| formula | symmetry | system | theory | result |
|---|---|---|---|---|
| AgCuBr2 (silver copper bromide) | R3m, rhombohedral | (11-20)-oriented surface, 8.4 Å thick film | DFT-PBE | mean nearest-neighbour distance 2.480 angstrom; height difference between the highest and lowest nuclei in the film 7.081 angstrom; separation of the closest pair of atoms 2.396 angstrom |
| La2ScGaO6 (lanthanum scandium gallium oxide) | P21/c, monoclinic | same cell size and shape as La2ScInO6 | DFT-PBEsol | mean nearest-neighbour distance 2.144 angstrom; avg. NN distance at the Ga site (6 neighbors) 2.066 angstrom |
| NaCl-type ScS | - | +3% equibiaxial strain in (111), other strain components zero | DFT-PBEsol | mean nearest-neighbour distance 2.625 angstrom; shortest bond length from S to its first coordination sphere 2.625 angstrom; d_max from S to its first coordination shell 2.625 angstrom |
| Pt2Si | I4/mmm | +3% biaxial strain in the (001) plane, other dimensions held | DFT-PBEsol | mean nearest-neighbour distance 2.511 angstrom; shortest bond length from Pt to its first coordination sphere 2.511 angstrom; d_max from Pt to its first coordination shell 2.974 angstrom |
| AlIrAgCu intermetallic | P3m1, trigonal | same cell size and shape as RuIrAgCu | DFT-PBEsol | mean nearest-neighbour distance 2.585 angstrom; avg. NN distance at the Al site (12 neighbors) 2.627 angstrom |
| WMoB (tungsten molybdenum boride) | P3m1, trigonal | same cell size and shape as WMoC | DFT-PBEsol | mean nearest-neighbour distance 2.135 angstrom; avg. NN distance at the B site (6 neighbors) 2.138 angstrom |
| TaPbSe2 (tantalum lead selenide) | P-6m2, hexagonal | (11-20)-oriented surface, 8.5 Å thick film | DFT-PBEsol | mean nearest-neighbour distance 2.638 angstrom; height difference between the highest and lowest nuclei in the film 7.207 angstrom; separation of the closest pair of atoms 2.453 angstrom |
| Al3P2Sb | I-4m2, tetragonal | same cell size and shape as Ga3P2Sb | DFT-PBEsol | mean nearest-neighbour distance 2.421 angstrom; avg. NN distance at the Al site (4 neighbors) 2.455 angstrom |
| TaTiC (tantalum titanium carbide) | P3m1, trigonal | same cell size and shape as TaVC | DFT-r2SCAN | mean nearest-neighbour distance 2.109 angstrom; avg. NN distance at the Ti site (3 neighbors) 2.093 angstrom |
| Ag2GeS3 | Cmc21, orthorhombic | (010)-oriented surface, 3.5 Å thick film | DFT-PBE | mean nearest-neighbour distance 2.272 angstrom; height difference between the highest and lowest nuclei in the film 1.926 angstrom; separation of the closest pair of atoms 2.165 angstrom |
| HfNi2Al | Fm-3m | on the lattice of HfPd2Al | DFT-PBEsol | mean nearest-neighbour distance 2.749 angstrom; avg. NN distance at the Ni site (8 neighbors) 2.749 angstrom |
| WMo3 intermetallic | Cmme, orthorhombic | (110)-oriented surface, 7.8 Å thick film | DFT-PBE | mean nearest-neighbour distance 2.583 angstrom; height difference between the highest and lowest nuclei in the film 6.130 angstrom; separation of the closest pair of atoms 2.539 angstrom |
| β-Si3N4 | P63/m, hexagonal | under uniaxial strain of +3.6% in the [11-20] direction, other dimensions fixed | DFT-PBEsol | mean nearest-neighbour distance 1.754 angstrom; shortest bond length from N to its first coordination sphere 1.748 angstrom; d_max from N to its first coordination shell 1.772 angstrom |
| sphalerite (ZnS) | - | [001]–[110] shear strain: +6.75% | DFT-PBEsol | mean nearest-neighbour distance 2.301 angstrom; shortest bond length from S to its first coordination sphere 2.301 angstrom; d_max from S to its first coordination shell 2.338 angstrom |
| SnHfSeS3 | - | nanosheet | DFT-PBE | mean nearest-neighbour distance 2.593 angstrom; thickness d from the bottommost to the topmost atom 3.302 angstrom; cell parameter a 7.389 angstrom; unit-cell parameter b 13.00 angstrom; average distance from Sn to its 6 nearest neighbors 2.629 angstrom; average distance from Hf to its 6 nearest neighbors 2.613 angstrom |
| Sc2PtLi intermetallic | Fm-3m, cubic | (110)-oriented surface, 9.3 Å thick film | DFT-PBE | mean nearest-neighbour distance 2.759 angstrom; height difference between the highest and lowest nuclei in the film 7.499 angstrom; separation of the closest pair of atoms 2.636 angstrom |
| ZnO (zinc oxide) | F-43m, cubic | +3% equibiaxial strain in (111), other strain components zero | DFT-PBEsol | mean nearest-neighbour distance 2.002 angstrom; shortest bond length from Zn to its first coordination sphere 2.002 angstrom; d_max from Zn to its first coordination shell 2.013 angstrom |
| ScGaN2 (scandium gallium nitride) | P3m1, trigonal | same cell size and shape as ScInN2 | DFT-PBEsol | mean nearest-neighbour distance 2.069 angstrom; avg. NN distance at the Ga site (4 neighbors) 2.098 angstrom |
| SrGaSnH (strontium gallium tin hydride) | P3m1, trigonal | same cell size and shape as SrGaGeH | DFT-PBEsol | mean nearest-neighbour distance 2.102 angstrom; avg. NN distance at the Sn site (3 neighbors) 2.542 angstrom |
| Pt2Ga3 intermetallic | P-3m1, trigonal | same cell size and shape as Pt2Cu3 | DFT-PBEsol | mean nearest-neighbour distance 2.434 angstrom; mean first-shell distance at the Ga site 2.683 angstrom |
| GeSiCSn | R3m | +2.4% biaxial strain in the (10-10) plane, other dimensions held | DFT-PBE | mean nearest-neighbour distance 2.204 angstrom; shortest bond length from Si to its first coordination sphere 1.938 angstrom; d_max from Si to its first coordination shell 2.478 angstrom |
| TaNbC2 (tantalum niobium carbide) | P4/mmm, tetragonal | (110)-oriented surface, 8.9 Å thick film | DFT-PBEsol | mean nearest-neighbour distance 2.127 angstrom; height difference between the highest and lowest nuclei in the film 6.774 angstrom; separation of the closest pair of atoms 2.032 angstrom |
| HfTe2 (hafnium telluride) | P-3m1, trigonal | nanosheet, 2-layer stack | PBE+D3(BJ) | mean nearest-neighbour distance 2.874 angstrom; thickness d from the bottommost to the topmost atom 10.21 angstrom; mean interlayer distance 6.610 angstrom |
| NaSnP (sodium tin phosphide) | P63mc, hexagonal | (11-20)-oriented surface, 5.8 Å thick film | DFT (LDA) | mean nearest-neighbour distance 2.600 angstrom; height difference between the highest and lowest nuclei in the film 4.280 angstrom; separation of the closest pair of atoms 2.434 angstrom |
| NiRhAl2 intermetallic | P4/mmm, tetragonal | same cell size and shape as TiRhAl2 | DFT-PBEsol | mean nearest-neighbour distance 2.739 angstrom; avg. NN distance at the Ni site (12 neighbors) 2.740 angstrom |
| B2 CoFe | Pm-3m | (110) surface, 11.9 Å film | DFT-PBEsol | mean nearest-neighbour distance 2.391 angstrom; height difference between the highest and lowest nuclei in the film 9.962 angstrom; separation of the closest pair of atoms 2.324 angstrom |
| CaIrSi3 (calcium iridium silicide) | I4mm, tetragonal | same cell size and shape as LaIrSi3 | DFT-PBEsol | mean nearest-neighbour distance 2.520 angstrom; avg. NN distance at the Ca site (17 neighbors) 3.256 angstrom |
| Ga2Al2P3Cl3 | C2 | (100) surface, 10.2 Å film | DFT-PBEsol | mean nearest-neighbour distance 2.345 angstrom; height difference between the highest and lowest nuclei in the film 8.926 angstrom; separation of the closest pair of atoms 2.274 angstrom |
| Ag2CuSn intermetallic | Pmn21, orthorhombic | (100)-oriented surface, 9.2 Å thick film | DFT-PBEsol | mean nearest-neighbour distance 2.772 angstrom; height difference between the highest and lowest nuclei in the film 7.123 angstrom; separation of the closest pair of atoms 2.676 angstrom |
| Ga13C2 | - | (0001) film, about 12 Å thick, with Sn for the outermost Ga | DFT-PBEsol | mean nearest-neighbour distance 2.203 angstrom; thickness d from the bottommost to the topmost atom 11.69 angstrom; first-neighbor distance from a substitutional site to the film's host atoms 2.217 angstrom |
| TlInI2 (thallium indium iodide) | - | nanosheet | DFT-PBE | mean nearest-neighbour distance 3.281 angstrom; thickness d from the bottommost to the topmost atom 3.431 angstrom; cell parameter a 7.043 angstrom; unit-cell parameter b 21.10 angstrom; average distance from In to its 5 nearest neighbors 3.463 angstrom; average distance from Tl to its 5 nearest neighbors 3.485 angstrom |
| WMo4 | Fmmm | (010) surface, 4.4 Å film | DFT (LDA) | mean nearest-neighbour distance 2.536 angstrom; height difference between the highest and lowest nuclei in the film 2.086 angstrom; separation of the closest pair of atoms 2.482 angstrom |